{"compound": "KAgHfF6", "space_group": "P312", "method": "r2SCAN shifted to the HSE06 gap", "energy at which direct absorption first reaches 1 per micrometre [eV]": 7.59, "calculated absorption threshold measured from the band-gap energy [eV]": 2.23, "energy at which direct absorption first reaches 10 per micrometre [eV]": 7.67, "absorption coefficient at 589 nm from direct transitions [per μm]": 0.00, "ideal solar conversion efficiency of a 0.5 micron thick PV cell without phonon-assisted absorption [%]": 0.0}
{"compound": "Mg1 Pt3 Rh1", "space_group": "Cmcm", "method": "r²SCAN", "⟨q_Bader⟩(Mg) [e]": 1.65, "⟨q_Bader⟩(Rh) [e]": -0.19, "⟨q_Bader⟩(Pt) [e]": -0.49}
{"compound": "zincblende Si0.5Ge0.5", "system": "O_{i}-Sn_{Ge}, alloy with ordered site occupancy", "method": "HSE", "remark": "Sn_Ge–O_i(0) can rearrange into a lower defect; Sn_Ge(0) can rearrange into a lower defect", "binding energy (positive if bound) for Sn_{Ge}^{0} + O_{i}^{0} ⇌ (Sn_{Ge}–O_{i})^{0} [eV]": -0.10}
{"compound": "Ba1 Mn2 O4", "space_group": "P21/m", "system": "600 K", "method": "r2SCAN+U", "lattice thermal conductivity [W/mK]": 3.1, "isotope-pure lattice thermal conductivity (LTC) [W/mK]": 3.1, "lattice thermal conductivity of a polycrystal with 100 nm grains [W/mK]": 2.8, "lattice thermal diffusivity (D_lat) [mm²/s]": 1.1, "isochoric heat capacity per unit volume [MJ/(m³ K)]": 2.79, "heat-capacity-weighted mean anharmonic linewidth relative to frequency (%)": 5.9}
{"compound": "Co1 P1 Sb1", "space_group": "P21/c", "system": "electron carriers", "method": "HSE06 with spin–orbit coupling", "thermopower S with 1e+18 carriers/cm³ at 600 K [μV/K]": 86, "thermopower S with 1e+19 carriers/cm³ at 600 K [μV/K]": -232, "thermopower S with 1e+20 carriers/cm³ at 600 K [μV/K]": -249, "thermopower S with 1e+21 carriers/cm³ at 600 K [μV/K]": -130}
{"compound": "Br5 Sb1 Sr4", "space_group": "Immm", "method": "r2SCAN with spin–orbit coupling", "valence-band spin splitting [meV]": 0.00, "spin-splitting parameter α of the valence band [eV Å]": 0.00, "energy separation of the spin-split conduction bands [meV]": 0.00, "CB spin-splitting coefficient α [eV Å]": 0.00}
{"compound": "Ir1 Rh1", "space_group": "I41/amd", "method": "r²SCAN", "imaginary part of the interband dielectric function at 0.5 eV": 225, "imaginary part of the interband dielectric function at 0.75 eV": 88, "imaginary part of the interband dielectric function at 1 eV": 56, "imaginary part of the interband dielectric function at 1.25 eV": 48, "imaginary part of the interband dielectric function at 1.5 eV": 46, "imaginary part of the interband dielectric function at 2 eV": 37}
{"compound": "La2 Pt3 Zn5", "space_group": "Ibam", "method": "r²SCAN", "intraband plasma frequency [eV]": 2.89, "Fermi velocity v_F (rms) [×10⁵ m/s]": 3.79, "resistivity–mean free path product (ρλ) [×10⁻¹⁶ Ω m²]": 24.2, "lowest plasma frequency ω_p [eV]": 2.39, "ω_p,max [eV]": 3.20, "ρλ product along the best axis [×10⁻¹⁶ Ω m²]": 18.5}
{"compound": "amorphous Ta50Ti35Pb15 oxide", "method": "r2SCAN+rVV10", "remark": "a learned potential made the glass", "mean Born effective charge (BEC) on oxygen atoms [e]": -2.54, "mean Born effective charge (BEC) on lead atoms [e]": 3.34, "mean Born effective charge (BEC) on tantalum atoms [e]": 6.20, "mean Born effective charge (BEC) on titanium atoms [e]": 5.01}
{"compound": "Be1 Mg1 P4 Si2", "space_group": "I-4", "system": "electron carriers", "method": "r2SCAN with spin–orbit coupling", "thermopower S with 1e+18 carriers/cm³ at 600 K [μV/K]": -502, "thermopower S with 1e+19 carriers/cm³ at 600 K [μV/K]": -310, "thermopower S with 1e+20 carriers/cm³ at 600 K [μV/K]": -163, "thermopower S with 1e+21 carriers/cm³ at 600 K [μV/K]": -68}
{"compound": "Ag2 Ba1 Ca2", "space_group": "I4/mmm", "method": "r²SCAN", "energy above the convex hull [meV per atom]": 67, "crystal binding energy relative to isolated atoms [eV per atom]": 2.57, "density [g cm⁻³]": 4.29}
{"compound": "RbTl4Np3O12", "space_group": "Im-3m", "method": "HSE", "calculated energy band gap [eV]": 0.00}